We ran r2SCAN+rVV10 on Hg3OBF7 [No. 143] and found that its density is 5.62 g/cm³, its energy above competing phases is 47 meV/atom and its cohesive energy is 3.36 eV/atom.